Computed values

[r²SCAN+rVV10] thallium magnesium fluoride fluoroperovskite: unit-cell volume (Z = 1) = 66.85 Å³
[PBEsol] Li2AgAl [F-43m]: volume of the unit cell = 241.2 Å³, number of atoms in the cell = 16
[BEEF-vdW] Ti₂ZrSSe₅ [Cm]: volume of the conventional unit cell = 446.2 Å³, number of atoms in the cell = 18
[PBEsol] Al₃NiRhRu [P4mm]: volume of the conventional unit cell (Z = 1) = 76.28 Å³
[B3PW91] AlHg₂CuS₄ [I4̄]: conventional cell volume = 354.2 Å³, number of atoms in the cell = 16
[PBEsol] IrTiGe [P6̄m2]: unit cell volume (Z = 1) = 44.21 Å³
[r²SCAN] YNb2B6 [P6/mmm]: unit cell volume = 90.05 Å³, number of formula units Z = 1
[r²SCAN+rVV10] Zn₃PIBr₂ [Pm]: cell volume = 187.6 Å³, number of atoms in the cell = 7
[MS-B86bl] NiTaGe [P6₃mc]: unit cell volume (Z = 2) = 85.23 Å³, volume per atom = 14.20 Å³
[r²SCAN+rVV10] hawleyite (cadmium sulfide): unit cell volume = 200.3 Å³, number of formula units Z = 4
[r²SCAN+D4] Na₂RbCsS₂ [P4mm]: cell volume = 173.1 Å³, number of formula units Z = 1
[MACE-MPA-0 (machine-learned potential)] BiSnAg₂In [C2/m]: volume of the unit cell (Z = 4) = 526.6 Å³
[PET-OMat-S (machine-learned potential)] YLiRb₂F₆ [Fm3̄m]: unit cell volume (Z = 4) = 654.1 Å³, volume per atom = 16.35 Å³
[AM05] Cs₂Sb₂STe₂Se [P1]: unit cell volume = 355.5 Å³, number of atoms in the cell = 8
[HSE06] ScPd2Sb [P63/mmc]: cell volume V = 148.2 Å³, number of formula units Z = 2
[PBEsol] iridium ditelluride [P3̄m1]: conventional cell volume (3 atoms) = 71.49 Å³
[PET-OMat-S (machine-learned potential)] Ga₃Pu [Pm3̄m]: cell volume (4 atoms) = 78.42 Å³, volume per atom = 19.60 Å³
[r²SCAN] Fe₂Lu₃Si₃ [Cmcm]: volume of the conventional unit cell = 557.8 Å³, number of formula units Z = 4
[r²SCAN] Pb2STe [I-42d]: unit cell volume (16 atoms) = 663.6 Å³
[r²SCAN] Ta7B4C4 [Immm]: unit cell volume = 323.1 Å³, number of formula units Z = 2, volume per atom = 10.77 Å³
[r²SCAN+rVV10] aluminum monosulfide [P6₃/mmc]: conventional cell volume = 174.7 Å³, number of formula units Z = 4
[r²SCAN+rVV10] C₂H₆Cl₄STe [P2₁/c]: unit cell volume = 908.9 Å³, number of formula units Z = 4
[PBEsol] alpha-Sr2VO4 [I4/mmm]: unit cell volume = 180.2 Å³, number of formula units Z = 2, volume per atom = 12.87 Å³
[SevenNet-l3i5 (machine-learned potential)] rock-salt yttrium antimonide: volume of the conventional unit cell (Z = 4) = 239.9 Å³